{"formula": "orthorhombic ordered ScSb0.75As0.25", "sg": "No. 65", "xc": "DFT-r2SCAN", "principal component of the electric field gradient at the arsenic site [×10²¹ V/m²]": -0.29, "arsenic electric field gradient (EFG) asymmetry parameter": 0.45, "As quadrupolar coupling magnitude [MHz]": 2.21, "highest As NQR frequency [MHz]": 1.14}
{"formula": "monoclinic Fe2O(PO4)", "sg": "No. 15", "xc": "r²SCAN+U", "total magnetic moment per atom [μB/atom]": 0.00}
{"formula": "SrMg2Pt", "sg": "Cmcm", "xc": "DFT-r2SCAN", "closest Mg–Pt contact distance [Å]": 2.74, "closest Sr–Pt contact distance [Å]": 3.19}
{"formula": "Ba2Mg5Ag4", "sg": "Fmmm", "xc": "DFT-r2SCAN", "C44 [GPa]": 22.9, "C55 [GPa]": 17.5, "C66 [GPa]": 15.8}
{"formula": "Zr3NbBi", "case": "thin (001)-oriented layer, roughly 11 angstroms thick, using the ordered phase's crystallographic axes, outermost bismuth atoms replaced by antimony", "xc": "DFT (LDA)", "electron work function [eV]": 4.46}
{"formula": "alpha-quartz germanium oxide", "case": "silicon replacing germanium neighboring a germanium vacancy", "xc": "DFT-HSE06", "remark": "Si_Ge–v_Ge(-4) may not be converged; Si_Ge–v_Ge can rearrange into a lower defect", "metastable ε(3-/4-) − Ev [eV]": 4.28, "metastable Ec − ε(3-/4-) [eV]": 1.19}
{"formula": "tetragonal Fr2AmO4", "sg": "No. 139", "xc": "DFT-r2SCAN", "principal component of the electric field gradient at the francium site [×10²¹ V/m²]": 4.60, "francium electric field gradient (EFG) asymmetry parameter": 0.09}
{"formula": "monoclinic AgAlGe2S4", "sg": "No. 14", "xc": "r²SCAN+rVV10", "density ρ [g cm⁻³]": 3.98, "energy relative to competing phases [meV/atom]": 72, "atomisation energy per atom [eV atom⁻¹]": 3.94}
{"formula": "Ra3MnN3", "sg": "P63/m", "xc": "r²SCAN+rVV10", "orbital-resolved DOS at EF for Ra 6d (eV⁻¹ per Ra atom)": 0.097, "orbital-resolved DOS at EF for Mn 3d (eV⁻¹ per Mn atom)": 0.80, "orbital-resolved DOS at EF for N 2p (eV⁻¹ per N atom)": 0.23}
{"formula": "hexagonal NaLuO2", "sg": "No. 194", "case": "ε_[1-100] = +2%, uniaxial", "xc": "DFT-HSE06", "calculated smallest direct gap [eV]": 5.181}
{"formula": "orthorhombic SrCa2SnH2", "sg": "No. 63", "xc": "DFT-r2SCAN", "mean Bader effective charge QB of Sr [e]": 1.37, "mean Bader effective charge QB of Ca [e]": 1.37, "mean Bader effective charge QB of Sn [e]": -2.54, "mean Bader effective charge QB of H [e]": -0.79}
{"formula": "Li3La2NpSe6", "sg": "C2/m", "xc": "r²SCAN+rVV10 shifted to the HSE06 gap", "index of refraction at 589 nm for light polarized perpendicular to the ab-plane": 2.55}
{"formula": "monoclinic InGaZnO4 (IGZO)", "sg": "No. 10", "case": "oxygen–zinc divacancy, alloy with ordered site occupancy", "xc": "DFT-r2SCAN", "Eb for V_O^{2+} + V_Zn^{2-} ⇌ (V_O–V_Zn)^{0} (positive = bound) [eV]": 2.06}
{"formula": "monoclinic Fr2Mg2Po3", "sg": "No. 12", "xc": "r²SCAN+rVV10", "electron effective mass at 7° from c* [m_0]": 0.18, "effective electron mass m*e (⊥ to that direction) [m_0]": 0.16}
{"formula": "tetragonal ordered Cd0.4Zn0.6Te", "sg": "No. 119", "xc": "DFT-PBEsol", "directional harmonic mean hole mass ⟨1/mh*⟩⁻¹ [m_0]": 0.166, "isotropic shear modulus μ (Hill approximation) [GPa]": 19.12, "VRH Young's modulus [GPa]": 50.43, "stiffness matrix element C11 [GPa]": 76.14, "stiffness matrix element C12 [GPa]": 23.84}
{"formula": "CaAuInAl", "sg": "Cmc21", "xc": "DFT-r2SCAN", "principal component of the electric field gradient at the calcium site [×10²¹ V/m²]": 2.31, "calcium electric field gradient (EFG) asymmetry parameter": 0.75, "Ca quadrupolar coupling magnitude [MHz]": 2.28, "highest Ca NQR frequency [MHz]": 0.460, "principal component of the electric field gradient at the indium site [×10²¹ V/m²]": -3.78, "indium electric field gradient (EFG) asymmetry parameter": 0.61}
{"formula": "orthorhombic ScZr", "sg": "No. 62", "xc": "DFT-r2SCAN", "3d orbital population per Sc atom (occupied states)": 1.8, "DOS-weighted average of E − EF over occupied Sc 3d states [eV]": -1.01, "4d orbital population per Zr atom (occupied states)": 3.2, "DOS-weighted average of E − EF over occupied Zr 4d states [eV]": -1.06}
{"formula": "monoclinic ordered Hf0.5Zr0.5Au3", "sg": "No. 12", "xc": "DFT-r2SCAN", "DOS at EF [per eV per atom]": 0.48}
{"formula": "Ba3Sc2TeO9", "sg": "P63mc", "xc": "DFT-r2SCAN", "√⟨u²⟩ per Cartesian component for Ba at 0 K [Å]": 0.038, "√⟨u²⟩ per Cartesian component for Sc at 0 K [Å]": 0.039, "√⟨u²⟩ per Cartesian component for Te at 0 K [Å]": 0.029, "√⟨u²⟩ per Cartesian component for O at 0 K [Å]": 0.062}
{"formula": "tetragonal MgZn2BeO4", "sg": "No. 121", "xc": "DFT-r2SCAN", "energy separation ΔE to the next valence band [eV]": 0.00}
{"formula": "Ca2V2O7", "sg": "C2/m", "case": "La on Ca's site", "xc": "r²SCAN with HSE06 band edges", "remark": "further charges may be stable", "emission FWHM at 300 K for hole capture in charge state 0 [eV]": 0.69}
{"formula": "trigonal InGeSbI6", "sg": "No. 149", "xc": "SevenNet-0 (machine-learned potential)", "minimum optical phonon frequency ω_min at the Γ point (imaginary modes negative) [cm^-1]": 16.15}
{"formula": "Cu3Au-type ScPt3", "case": "(100)-oriented surface, ScPt-terminated, with 2 Pt beneath and, on the other side, terminated by 2 Pt, with ScPt beneath", "xc": "DFT-r2SCAN", "averaged surface energy E_surf [J m-2]": 2.23, "average of the principal surface stresses (mean of both faces, tension positive) [N/m]": 2.0}
{"formula": "Y8C3O2", "sg": "C2/m", "xc": "DFT-r2SCAN", "orbital-resolved DOS at EF for Y 4d (eV⁻¹ per Y atom)": 0.70, "orbital-resolved DOS at EF for C 2p (eV⁻¹ per C atom)": 0.076, "orbital-resolved DOS at EF for O 2p (eV⁻¹ per O atom)": 0.033}